compound  symmetry  system  theory  remark  result  experiment
Co0.59Y0.25B0.16 metallic glass  -  -  r2SCAN  a learned potential made the glass  harmonic heat capacity at 500 K 0.406 J/g·K; harmonic heat capacity at 600 K 0.412 J/g·K  -
tetragonal Sc4ZrZn  P4/mmm  -  r2SCAN  -  scandium 3d occupation number per atom 1.9; normalized first moment of the occupied Sc 3d projected density of states about E_F -1.02 eV; zirconium 4d occupation number per atom 3.3; normalized first moment of the occupied Zr 4d projected density of states about E_F -1.09 eV; zinc 3d occupation number per atom 9.9; normalized first moment of the occupied Zn 3d projected density of states about E_F -7.23 eV  -
orthorhombic AgAlSeS  I212121  -  r2SCAN  -  main component V_zz of the EFG tensor at Ag 4.62 ×10²¹ V/m²; electric field gradient asymmetry η at the silver nucleus 0.79; main component V_zz of the EFG tensor at Al 0.27 ×10²¹ V/m²; electric field gradient asymmetry η at the aluminum nucleus 0.26; magnitude of C_Q(Al) 0.953 MHz; max. NQR freq. (Al) 0.282 MHz  -
Cd5Hg2S6Se  Imm2  -  HSE06  -  cell volume per atom 26 Å^3/atom  -
rhombohedral Sr3Bi2O8  R-3m  with the lattice vectors of Sr3V2O8  HSE06  -  calculated VBM–CBM gap 3.0 eV  -
Cs6TeSO8F2  F-43m  +3% biaxial strain in the (111) plane  PBEsol  -  cell volume per atom 25 Å^3/atom  -
RbLi2Cd2F7  I4/mmm  -  r2SCAN  -  ab-plane effective electron mass 0.50 m_0; m_e* along c 0.60 m_0  -
orthorhombic Na2LuMoO4(PO4)  Ibca  O_i  r²SCAN with HSE06 band edges  -  zero-phonon line for hole capture in charge state -1 3.29 eV; reorganisation energy λ for hole capture by a centre of charge -1 2.56 eV  -
tetragonal YTiAl  P4/nmm  -  PBEsol  -  elastic stiffness constant C33 103.0 GPa; elastic stiffness constant C44 29.03 GPa; Drude plasma energy ħω_p averaged over directions 2.453 eV; intraband plasma energy for polarisation parallel to the basal plane 2.491 eV; c-axis unscreened plasma energy 2.377 eV; ρ × λ (directional average) 17.42 10⁻¹⁶ Ω m²  -
trigonal RbTlNpBr6  P-31c  237Np Mössbauer resonance  r2SCAN  -  Np Mössbauer shift δ (w.r.t. NpAl2) -2 mm/s  -
trigonal CsAgSiF6  P312  -  r2SCAN  -  cell volume per atom 19 Å^3/atom  -
rhombohedral FeNiO3  R-3  -  PBEsol  doubtful  ΔE_f -1.1 eV/atom  -
orthorhombic lead metaniobate (PbNb2O6)  Pbcn  -  HSE06  -  ε(0) 36  PbNb2O6 (tungsten bronze): static permittivity = 225 (ceramic, 298 K)
Be(10-10)/CuBS2(110)  -  -  r²SCAN+rVV10  -  minimum interfacial distance 2.07 Å; interface dipole (ID) 0.137 eV  -
triclinic Sr2Cu(HSeO3)2(SeO3)2  P-1  -  r²SCAN and HSE06  -  ε_inf 3.03; ionic contribution to the dielectric constant 4.04; refraction index 1.74; refractive index anisotropy (Δn) 0.158; optical reflectivity at photon energies below E_g 0.073; electronic polarisability 28.9 Å³ per formula unit  -
rhombohedral BaAu2Sn  R-3m  -  r2SCAN  -  lattice parameter along the a axis 4.785 Å; c 16.91 Å  -
Zr3VFe4  P4/mmm  -  r2SCAN  -  ΔE_f 0.0 eV/atom  -
monoclinic BaLaI5  P21/m  -  r²SCAN+rVV10  -  magnitude of C_Q(La) 21.8 MHz; max. NQR freq. (La) 4.58 MHz  -
C12H10CdCl2N6S2  P2/c  -  r2SCAN  -  r2SCAN E_g w/o SOC 0.46 eV  -
rhombohedral Sb2Se2Te  R-3m  uniaxial [11-20] strain of -3%, laterally clamped  r²SCAN+D3(BJ)  -  minimum optical phonon frequency ω_min at the Γ point (imaginary modes negative) 50.73 cm⁻¹  -
tetragonal LaSc2Pd  P4/mmm  -  r2SCAN  -  σ_abs/V for a small spherical nanoparticle in water at λ = 400–700 nm 19 μm²/μm³; σ_abs/V for a small spherical nanoparticle in water at λ = 700–1350 nm 4.7 μm²/μm³  -
rhombohedral octalithium stannate (Li8SnO6)  R-3  electron transport  HSE06 + SOC  -  Seebeck coefficient at 600 K and a carrier concentration of 1e+18 cm⁻³ -519 uV/K; Seebeck coefficient at 600 K and a carrier concentration of 1e+19 cm⁻³ -322 uV/K; Seebeck coefficient at 600 K and a carrier concentration of 1e+20 cm⁻³ -143 uV/K  -
tetragonal Cs2RbMnCl6  I4/mmm  -  r²SCAN+U+rVV10  -  magnitude of C_Q(Rb) 10.7 MHz; max. NQR freq. (Rb) 5.36 MHz; main component V_zz of the EFG tensor at Mn -5.15 ×10²¹ V/m²; electric field gradient asymmetry η at the manganese nucleus 0.00; magnitude of C_Q(Mn) 41.1 MHz; max. NQR freq. (Mn) 12.3 MHz  -
non-crystalline (Al2O3)0.391(HfO2)0.377(SiO2)0.174(La2O3)0.058  -  -  r²SCAN+rVV10  a learned potential made the glass  300 K min. thermal conductivity (Cahill-Pohl) 1.1 W/m·K; high-temperature amorphous limit of thermal conductivity (Cahill–Pohl) 1.2 W/m·K; longitudinal acoustic velocity 5.49 km/s; shear wave velocity 3.06 km/s  -
NaSe2F2  C2/m  -  r2SCAN  -  minimum optical phonon frequency ω_min at the Γ point (imaginary modes negative) -69.69 cm⁻¹  -
tetragonal HfThBr8  I-4m2  -  r²SCAN+D3(BJ)+SOC  doubtful: it includes the strain energy of another functional's geometry  ΔE_f -1.9 eV/atom  -
rhombohedral germanium monoselenide  -  -  HSE06  -  calculated VBM–CBM gap 0.6 eV  GeSe (Pnma): band gap = 1.08 eV (indirect)
tetragonal EuBi2O4Cl  P4/mmm  -  r2SCAN  -  compression modulus 74 GPa  -
Ti2Cr3Mn  R-3m  -  r²SCAN + SOC  -  magnetic anisotropy energy density -0.022 MJ/m³; anisotropy energy E_ani -0.011 meV per magnetic atom  -
tetragonal AgPdO2  I4122  -  r²SCAN shifted to the HSE06 gap  -  refractive index extrapolated to infinite wavelength 3.66; ε_inf 13.4; optical constant n at 589 nm 2.32; long-wavelength Δn 0.586; birefringence at 589 nm 0.345; threshold energy for direct absorption of 1 per micrometer 1.46 eV  -
cubic In3GaP4  P-43m  -  perturbation theory (r²SCAN)  -  ε_∞ (AMSET input) 9.7  -
tetragonal RbGa3  I-4m2  -  r2SCAN  without LO-TO splitting  highest-frequency Γ mode without LO–TO splitting 269 cm⁻¹  -